First-principles data

Within DFT-r2SCAN, Ru₃LaSi₂ (space group Imma, #74) is found to have a calculated density of 8.35 g/cm3, a cohesive energy of 6.04 eV atom⁻¹ and a DOS at the Fermi level of 0.74 per eV per atom.

Within DFT-PBEsol, carbon dioxide (CO₂) (space group Pa-3, #205) is found to have a calculated density of 1.50 g/cm3. Measurements on CO2 (Pa-3) find a density of 1.54 g/cm³ (solid, 194.7 K, initial density of shock-experiment sample).

Within r2SCAN+rVV10, Hg₂PCl₂ (space group C2/m, #12) is found to have a calculated density of 7.09 g/cm3 and a cohesive energy of 2.16 eV atom⁻¹.

LuCBr (space group C2/m) was studied in r2SCAN+rVV10, where its calculated density equals 7.38 g/cm3, its ΔE vs. competing phases equals 62 meV atom⁻¹, its cohesive energy equals 5.83 eV atom⁻¹ and its DOS at the Fermi level equals 0.21 per eV per atom.